DFT results

zirconium(IV) oxide (ZrO2) (space group C2/m) by rigid-ion Morse (force field) → cell volume V (24 atoms) 361.6 Å³, volume per atom 15.07 Å³
Au4Sn5Bi intermetallic (space group Immm) by DFT (r2SCAN) → volume of the conventional unit cell (20 atoms) 521.8 Å³
Ca4Mg4SnGe3 (calcium magnesium tin germanide) (space group I4mm) by hybrid DFT (HSE06) → conventional cell volume (24 atoms) 595.3 Å³
mercury difluoride (HgF2) (space group Fm-3m) by DFT (LDA) → cell volume V 162.8 Å³, number of atoms in the cell 12
MgCd3Zn2Se6 (magnesium cadmium zinc selenide) (space group P3m1) by DFT (r2SCAN) → cell volume V (12 atoms) 315.1 Å³
TiZrO4 (space group I-4m2) by DFT (r2SCAN) → cell volume (12 atoms) 154.3 Å³, volume per atom 12.86 Å³
Ca2YTe3 (space group P-3m1) by hybrid DFT (HSE06) → cell volume 185.3 Å³, number of atoms in the cell 6
Ag2Zn3O4 (silver zinc oxide) (space group P1) by DFT (r2SCAN) → volume of the unit cell (Z = 2) 241.2 Å³, volume per atom 13.40 Å³
rock-salt lithium bromide by hybrid DFT (HSE06) → conventional cell volume 164.3 Å³, number of atoms in the cell 8
HfZr2Ag intermetallic (space group P4/mmm) by DFT (LDA) → volume of the unit cell (Z = 1) 79.89 Å³
InAlP2 (indium aluminum phosphide) (space group Pmn2_1) by r²SCAN+D4 → volume of the conventional unit cell 181.5 Å³, number of formula units Z 2
GaAl2N3 (gallium aluminum nitride) (space group P6_3mc) by DFT-PBEsol → unit cell volume (12 atoms) 129.3 Å³
Cs2CuNiO4 (space group P42/m) by r²SCAN+U → volume of the conventional unit cell 279.5 Å³, number of atoms in the cell 16
Hf2MnRh (space group P4/mmm) by PET-OMAD-S (machine-learned potential) → unit-cell volume 63.61 Å³, number of atoms in the cell 4
NiLi4Si2O7 (space group P1) by r²SCAN+U → unit cell volume 138.6 Å³, number of formula units Z 1, volume per atom 9.900 Å³
Na2Pt2As (space group C2/c) by DFT (r2SCAN) → cell volume 400.6 Å³, number of atoms in the cell 20
AlIn3Sb2As2 (space group C2) by hybrid DFT (HSE06) → volume of the unit cell 480.7 Å³, number of atoms in the cell 16, volume per atom 30.05 Å³
yttrium dodecaboride (YB12) (space group Fm-3m) by DFT (r2SCAN) → unit cell volume 420.2 Å³, number of formula units Z 4, volume per atom 8.080 Å³
HfSnS4 (space group P2/m) by optB88-vdW → unit cell volume (6 atoms) 138.5 Å³
Cs2In2As2O (space group C2/m) by DFT (r2SCAN) → unit cell volume (Z = 2) 423.2 Å³, volume per atom 30.23 Å³
Sm4MgGa6Al6 intermetallic (space group Im-3m) by DFT (r2SCAN) → unit cell volume 678.0 Å³, number of formula units Z 2, volume per atom 19.94 Å³
Ga13In14As2P27 (space group R3) by r²SCANh → volume of the conventional unit cell (hexagonal axes, Z = 3) 3877 Å³, volume per atom 23.08 Å³
Ba3MoN3 (barium molybdenum nitride) (space group R-3) by DFT (r2SCAN) → cell volume V (hexagonal axes, 42 atoms) 966.4 Å³
α-elemental chromium by RPBE (remark: doubtful) → cell volume V 23.60 Å³, number of atoms in the cell 2